Calculations on Al2MnNi3 [P4/mmm] with OFR2 (remark: doubtful: it includes the strain energy of another functional's geometry) yield an energy of formation of -0.48 eV per atom.
Calculations on a (11-20) slab of Ag3BiS3 [R3c] (Ag-terminated, with AgS2 beneath, from the bulk band edges) with HSE06 yield a surface ionization energy of 5.40 eV.
Calculations on Pnma LaCrO3(110) on P63/mmc MoSe2(0001) with r²SCAN+rVV10 with HSE06 band edges yield a valence offset (film less substrate) of -0.768 eV and a conduction offset (film less substrate) of 2.24 eV.
With PET-MAD-S 1.6 (machine-learned potential), we obtain for a (010) slab of ordered Hg0.5Zn0.5Se [Cm] (film thickness 10.3 Å) a surface energy of 0.30 J/m².
Calculations on SnSi3 [P-4m2] (+3% uniaxial strain along [100]) with LMBJ yield a computed band gap of 0.69 eV.
With r2SCAN, we obtain for Al6LaRh [P4/mmm] a volume of 19.3 Å³ per atom.
Calculations on Ba2NbO6Y [Pn-3] with r2SCAN yield a distance to the next valence band of 0.00 eV.
With r²SCAN+rVV10, we obtain for ordered Ba0.25Sr0.5Ca0.25Te [P2/m] a rms displacement along one axis at 298 K (Ba) of 0.105 Å, a rms displacement along one axis at 298 K (Sr) of 0.110 Å, a rms displacement along one axis at 298 K (Ca) of 0.121 Å and a rms displacement along one axis at 298 K (Te) of 0.108 Å.
Calculations on In3Ni4Y2 [P-3m1] (in the unit cell of Y2Pd4In3) with r2SCAN yield a density of states within about 0.2 eV of the Fermi level of 0.674 states/eV per atom.
Calculations on Mn2NbS6 [C2/m] with r²SCAN+rVV10 yield a nearest neighbours (Mn–S) of 2.32 Å and a nearest neighbours (Nb–S) of 2.46 Å.
With r2SCAN, we obtain for ordered AuIn0.5Ga0.5O3 [C2/c] (for T = 300 K) a cubic forces at classical thermal displacements percent of harmonic of 13, a four phonon percent of heat carrying phonons scattering of 19 and a tunnelling percent of conductivity of 14.
Calculations on O7Pb2Te2 [Cm] with r2SCAN yield a nearest neighbours (Te–O) of 1.85 Å and a nearest neighbours (Pb–O) of 2.44 Å.
Calculations on NiCr2ZrO6 [Pc] with r²SCAN+U yield a largest atomic moment of 2.42 μB, a magnetisation of 0.46 T and a lead of parallel spins over the best other order of -37 meV per magnetic atom.
With DD-RSH-CAM, we obtain for Ca-site Li (Li_Ca) in CaO3Sr2 [P-3m1] a transition level above valence band (0/-1) of 1.96 eV and a transition level below conduction band (0/-1) of 4.53 eV.
Calculations on FeO6TeZn2 [P1] with r²SCAN+U yield a distance to the next valence band of its spin of 1.09 eV.
Calculations on a (01-12) slab of F6NiPb [R-3] (F-terminated, with 2 F beneath) with r²SCAN+U yield a filled surface states above valence top of 0.25 eV and a tensile surface stress averaged over directions of 0.1 N/m.
With WC, we obtain for KNaLi2S2 [P4mm] an energy of formation of -1.23 eV per atom.
With r2SCAN, we obtain for a (131) slab of B3NiW3 [Cmcm] (spin polarization neglected) a surface energy of 3.28 J/m².
With r2SCAN, we obtain for Ni6SbW [P2_1/m] a density of 11.32 g/cm³, an energy above competing phases of 45 meV/atom, a cohesive energy of 4.86 eV/atom and a states at Fermi level of 0.65 per eV per atom.
Calculations on C9H13NO4 [Cc] with r²SCAN+rVV10 yield a field gradient Vzz (N) of 2.46 ×10²¹ V/m², a field gradient's asymmetry (N) of 0.66, a quadrupole coupling size (N) of 1.22 MHz and a highest NQR line (N) of 1.11 MHz.
With HSE06 + SOC, we obtain for AsBiTe3 [P2_1/m] a undoped Seebeck coefficient with scattering by density of states (300 K) of -321 μV/K, a undoped Seebeck coefficient with scattering by density of states (600 K) of -269 μV/K and a undoped Seebeck coefficient with scattering by density of states (900 K) of -217 μV/K.
Calculations on MnRh6Zn [P4/mmm] with r2SCAN yield a plasma frequency of 4.19 eV, a rms Fermi velocity of 2.97 ×10⁵ m/s, a resistivity times mean free path of 9.37 ×10⁻¹⁶ Ω m², a lowest plasma frequency of 4.17 eV, a highest plasma frequency of 4.23 eV and a resistivity times mean free path along best axis of 9.28 ×10⁻¹⁶ Ω m².
With PET-MAD-S 1.6 (machine-learned potential), we obtain for ordered InAs0.5P0.25Sb0.25 [I-4] a lowest optical phonon at the zone centre (negative if imaginary) of 52.77 cm⁻¹.
With r²SCAN+rVV10, we obtain for a-Ta–Zn–Hf–O (17.6 at.% Ta, 12 at.% Zn, 4.8 at.% Hf and 65.6 at.% O) (remark: a learned potential made the glass) a density of 7.645 g/cm³, a Young's modulus of 102 GPa, a mean coordination of the cations of 5.43, a mean bond length of 2.002 Å and a formation energy of -2.79 eV/atom.